DFT results

formula & symmetry & system & method & remark & result & measured \\
\hline
FeSi$_{4}$P$_{4}$ & P1, triclinic & O$_\text{P}$ defect, Wyckoff position 1a (0.76, 0.64, 0.56) & r²SCAN with HSE06 band edges & - & emission bandwidth at room temperature for hole capture by a center of charge 0 0.26 eV & - \\
Li2CN2 & I4/mmm & N vacancy & r²SCAN with HSE06 band edges & - & N$_{unpaired}$ (q = +1) 0.00; N$_{unpaired}$ (q = 0) 1; N$_{unpaired}$ (q = -1) 2 & - \\
Hf4Ni15Sn & P4/mmm & - & r²SCAN & - & DOS at the Fermi level (SOC included) 0.10 per eV per atom & - \\
NbFeNiRu & Pmmm & - & r²SCAN + SOC & - & Nb orbital moment for magnetization along the b axis -0.006 Bohr magnetons; Ni orbital moment for magnetization along the b axis 0.006 Bohr magnetons; Nb orbital moment for magnetization along the a axis -0.010 Bohr magnetons; Fe orbital moment for magnetization along the a axis 0.055 Bohr magnetons & - \\
Ni$_{6}$WSb & Pmm2, orthorhombic & - & r²SCAN & - & orbital-resolved DOS at E$_{F}$ for W 5d (eV⁻¹ per W atom) 1.05; orbital-resolved DOS at E$_{F}$ for Ni 3d (eV⁻¹ per Ni atom) 0.56; orbital-resolved DOS at E$_{F}$ for Sb 5s (eV⁻¹ per Sb atom) 0.047; orbital-resolved DOS at E$_{F}$ for Sb 5p (eV⁻¹ per Sb atom) 0.21 & - \\
NdAu2Si2 & I4/mmm & - & r²SCAN & - & mean net atomic charge of Nd from Bader analysis 1.62 e; mean net atomic charge of Au from Bader analysis -0.89 e; mean net atomic charge of Si from Bader analysis 0.08 e & - \\
CaAlTaO5 & C2/c & Ti on Ta's site & HSE & - & ε(2+/+) − E$_{v}$ 0.99 eV; E$_{c}$ − ε(2+/+) 4.55 eV; ε(+/-) − E$_{v}$ 1.30 eV; E$_{c}$ − ε(+/-) 4.24 eV; ε(-/2-) − E$_{v}$ 4.96 eV; E$_{c}$ − ε(-/2-) 0.59 eV & - \\
Ti6Sn5 & Immm & - & r²SCAN & - & Curie–Weiss temperature 64 K & - \\
Ga$_{6}$Sr & P4/nbm, tetragonal & - & r²SCAN & doubtful & heat of formation -0.3 eV atom⁻¹ & - \\
BiTeO$_{3}$I(210) surface & P2$_{1}$/c, monoclinic & Bi termination above BiTeO$_{2}$, from the bulk band edges & HSE & - & surface EA 2.6 eV & - \\
Y$_{4}$Sb$_{3}$Te & Pmmm, orthorhombic & - & r²SCAN+rVV10 & - & mean atomic volume 29 A^3/atom & - \\
3C-silicon carbide & F$\bar{4}$3m, cubic & (B$_\text{Si}$–P$_\text{Si}$) defect complex & HSE & - & μ$_{spin}$(q = 0) 0 Bohr magnetons & - \\
InP (indium phosphide) & - & Te$_\text{P}$ defect & HSE & further charges may be stable & E$_{c}$ − ε(+/0) 0.00 eV & InP (F-43m): defect level below the conduction band 7 meV (for Te, donor) \\
BeZnSe$_{2}$ & Pmc2$_{1}$, orthorhombic & - & r²SCAN & signs depend on the cell's orientation & piezoelectric charge constant (d$_{15}$) 0.6 pC/N; piezoelectric charge constant (d$_{24}$) 0.2 pC/N; piezoelectric charge constant (d$_{31}$) 0.1 pC/N; piezoelectric charge constant (d$_{32}$) 0.2 pC/N; piezoelectric charge constant (d$_{33}$) -0.9 pC/N & - \\
InSb (indium antimonide) & Pnnm, orthorhombic & start: HSE06 & G0W0 from HSE06 with spin-orbit coupling & - & class margin from G₀W₀ quasiparticle energies 0.02 eV; signed inversion gap at the G0W0 level (negative when bands are inverted) 0.02 eV; persistent inversion energy in the single-shot GW approximation 0.02 eV & - \\
Ru$_{2}$YB$_{2}$ & I4/mmm, tetragonal & - & SevenNet-l3i5 (machine-learned potential) & - & frequency of the lowest Γ-point optical mode (negative values denote imaginary frequencies) 88.98 cm^-1 & - \\
GdRh2Si2 & I4/mmm & - & BEEF-vdW & in its own antiferromagnetic order & magnetization M 0.0 Bohr magnetons per atom & - \\
Au$_{2}$Y & I4/mmm, tetragonal & - & r²SCAN & - & electron–phonon coupling constant λ 0.22; proportion of the total e-ph coupling strength λ carried by the three lowest-lying branches 45 %; critical temperature for superconductivity 0.00 K; T$_{c}$^aniso 0.00 K; Sommerfeld constant γ including the electron-phonon factor (1 + λ) 3.0 mJ/(K² mol of formula units); total density of states at E$_{F}$ (spin up + spin down) 0.34 per eV per atom & - \\
AgHfSc & Cmcm, orthorhombic & - & r²SCAN & - & B$_{0}$ 92 GPa & - \\
Pd8InSb2 & C2/m & - & r²SCAN & - & C44 52.4 GPa; C55 20.3 GPa; C66 45.9 GPa; C15 -8.0 GPa; C25 9.4 GPa; C35 10.6 GPa & - \\
ZrSc$_{2}$Cd & P4/mmm, tetragonal & - & SevenNet-l3i5 (machine-learned potential) & - & B$_{0}$ 51 GPa & - \\
CrCdKBr$_{6}$ & P312, trigonal & under biaxial strain of +1% in the (0001) plane & r²SCAN & - & calculated bandgap energy 2.2 eV & - \\
V6AlGa & Pm-3 & - & r²SCAN & doubtful & mean NN distance 2.453 Å & - \\
Ti3Cu4Ga2 & C2/m & - & r²SCAN & - & orbital-resolved DOS at E$_{F}$ for Ti 3d (eV⁻¹ per Ti atom) 0.85; orbital-resolved DOS at E$_{F}$ for Cu 3d (eV⁻¹ per Cu atom) 0.13; orbital-resolved DOS at E$_{F}$ for Ga 4s (eV⁻¹ per Ga atom) 0.027; orbital-resolved DOS at E$_{F}$ for Ga 4p (eV⁻¹ per Ga atom) 0.36 & - \\
Be2GeSiN4 & I-4 & at 300 K & r²SCAN & - & cubic anharmonic force as a percentage of the harmonic force at classical thermal displacements 11; percent of heat-carrying phonon scattering due to four-phonon processes 1; coherences' conductivity κ$_{C}$ as a percentage of total lattice thermal conductivity 0.00 & - \\
Ga$_{3}$Sr$_{2}$ & Cmcm, orthorhombic & - & r²SCAN & - & C11 66.4 GPa; C12 24.3 GPa; C13 17.3 GPa; C22 68.7 GPa; C23 21.5 GPa; C33 97.2 GPa & - \\
AlNb$_{9}$Ti$_{3}$Sb$_{3}$ & R3, rhombohedral & - & r²SCAN+rVV10 & - & magnetization M 0.0 Bohr magnetons per atom & - \\
Sn$_{3}$InIr & Pmma, orthorhombic & - & r²SCAN & - & interband ε$_{2}$ averaged over 800–2500 nm 28 & - \\
IrNaAg$_{2}$H$_{6}$ & Fm$\bar{3}$m, cubic & - & evGW@r²SCAN & - & calculated bandgap energy 4.7 eV & - \\
GaZnPa(10$\bar{1}$0) surface & P6$_{3}$/mmc, hexagonal & - & r²SCAN & - & electron work function 4.4 eV & - \\
MgLiCl$_{3}$ & C2/m, monoclinic & - & r²SCAN & - & mean net atomic charge of Li from Bader analysis 0.92 e; mean net atomic charge of Mg from Bader analysis 1.74 e; mean net atomic charge of Cl from Bader analysis -0.89 e & - \\
ZnGdPO & R$\bar{3}$m, rhombohedral & temp. 300 K & r²SCAN & - & 50% quantile of the κ$_{L}$-weighted phonon frequency distribution for a 100 nm grain size 78 cm^-1; 90% quantile of the κ$_{L}$-weighted phonon frequency distribution for a 100 nm grain size 137 cm^-1 & - \\